Simulation summary

r2SCAN-L run on triclinic Cu2CdSnS3Se (space group P1) (remark: doubtful: it includes the strain energy of another functional's geometry) finished: ΔE relative to the Cm ordered structure (67% unlike pairs) = 3.334 meV per atom